Computed values

Sc3BBi (Cmmm) was studied in r2SCAN, where its number of 3d electrons per scandium atom in filled states equals 1.8, its centre of gravity of the occupied Sc 3d states with respect to the Fermi energy equals -1.90 eV, its number of 2p electrons per boron atom in filled states equals 2.8, its centre of gravity of the occupied B 2p states with respect to the Fermi energy equals -1.82 eV, its number of 6s electrons per bismuth atom in filled states equals 1.7 and its centre of gravity of the occupied Bi 6s states with respect to the Fermi energy equals -11.47 eV.